According to PBEsol, with HSE06's band energies, Ag2CdSiTeS3 (Cm) has an acoustic phonons' share of the electrons' resistance, to the nearest 5% of 0.00 %, a momentum relaxation time of electrons of 46 fs, an electron mobility from full matrix elements, along the best axis of 400 cm²/(V s), a size of the Seebeck coefficient with 10¹⁸ electrons per cm³, by that model of 270 μV/K, an electrons' density-of-states mass on HSE06's bands of 0.20 mₑ and a momentum relaxation time of holes of 11 fs. At the HSE level, Mn6O5F7 (P1) shows a calculated band gap of 0.09 eV. According to r2SCAN+U shifted to the HSE06 gap, SrCaMn(PO4)2 (P-1) has a refractive index at 589 nm (at 8° from b) of 1.68, a refractive index at 589 nm (at 40° from c) of 1.69 and a refractive index at 589 nm (at 46° from a) of 1.70. According to r²SCAN, LiAuGa2S4 (I-4) has a mean electron mass of 0.23 electron masses. According to r2SCAN with spin–orbit coupling, hexagonal BaVS3 (P63/mmc) has a magnetic anisotropy constant of 0.24 MJ/m³, a magnetic anisotropy energy of 0.16 meV per magnetic atom and a spin magnetisation of 0.10 T. At the r2SCAN+rVV10 level, a-C48N22Si16H14 (mass density 2.307 g cm⁻³) (remark: a learned potential made the glass; this method failed its lab check; its conductivities tend to be low) shows a Allen-Feldman thermal conductivity at 300 K of 1.15 W/(m K) and a thermal diffusivity at 300 K of 0.621 mm²/s. At the r²SCAN level, Bi2ZnO6 (bismuth zinc oxide) (P42/mnm) shows a bulk over shear modulus of 2.47, a longitudinal sound speed of 5.22 km/s, a transverse sound speed of 2.68 km/s, a mean sound speed of 3.00 km/s, a Debye temperature of 382 K and a minimum lattice thermal conductivity of 1.1 W/(m K). According to r2SCAN+rVV10, a-In14.5Sn14.1Zn10.6O60.7 (remark: a learned potential made the glass; this method failed its lab check; its conductivities tend to be low) has a Allen-Feldman thermal conductivity (100 K) of 0.454 W/(m K), a Allen-Feldman thermal conductivity (150 K) of 0.599 W/(m K), a Allen-Feldman thermal conductivity (200 K) of 0.698 W/(m K), a Allen-Feldman thermal conductivity (250 K) of 0.767 W/(m K), a Allen-Feldman thermal conductivity (400 K) of 0.872 W/(m K) and a Allen-Feldman thermal conductivity (500 K) of 0.903 W/(m K). According to r2SCAN with spin–orbit coupling, holes in the valence band of Sr3CaTi4O12 (strontium calcium titanium oxide) (C2) has a Seebeck coefficient at 900 K (doping 1e+18 per cm³) of 845 μV/K, a Seebeck coefficient at 900 K (doping 1e+19 per cm³) of 646 μV/K, a Seebeck coefficient at 900 K (doping 1e+20 per cm³) of 448 μV/K and a Seebeck coefficient at 900 K (doping 1e+21 per cm³) of 251 μV/K. According to r²SCAN, Pb2MgSnTe4 (R3m) (+1% biaxial strain in the (11-20) plane) has a calculated band gap of 0.58 eV. At the r2SCAN+U level, CuMgO2 (Cmmm) shows a largest spin moment within a sphere of 0.29 μB. At the r²SCAN level, SrY3Ru (P63/mmc) shows a site moments (Sr) of 0.08 μB, a site moments (Y) of 0.06 μB and a site moments (Ru) of -0.05 μB.